Computed values

half-Heusler TaFeSb by DFT (PBEsol) -> orientationally averaged refractive index in the long-wavelength limit 4.582, linear birefringence (e-ray index minus o-ray index) 0.000